{"compound": "Al1 Mn5 Si2", "space_group": "I4/mmm, #139", "method": "DFT (PBEsol)", "shear sound speed (polycrystalline) [km/s]": 3.910, "Debye temperature from elastic wave velocities [K]": 582.4}